Simulation summary

compound & symmetry & functional & volume of the conventional unit cell [Å³] & number of formula units Z \\
\hline
SrIrAs & P213 & r²SCAN & 279.8 & 4 \\